Formula  Method  Remark  Cahill-Pohl minimum thermal conductivity at room temperature [W m-1 K-1]  κ_min (Cahill-Pohl, high-T limit) [W m-1 K-1]  Longitudinal sound velocity [km/s]  Shear wave velocity [km/s]
melt-quenched amorphous Si0.78H0.22 (2.140 g/cc)  r²SCAN+rVV10  a learned potential made the glass  1.1  1.3  7.14  4.09
amorphous Si93Zr7 oxynitride with 87% N  r²SCAN+rVV10  a learned potential made the glass  1.5  2.2  9.27  5.29
amorphous Ga37Zn29Sn21Al13 oxide  r²SCAN+rVV10  a learned potential made the glass  1.0  1.1  5.35  2.79
melt-quenched amorphous Si0.68Mg0.32OxNy (N/(N+O) = 0.4)  r²SCAN+rVV10  a learned potential made the glass  1.4  1.8  7.82  4.46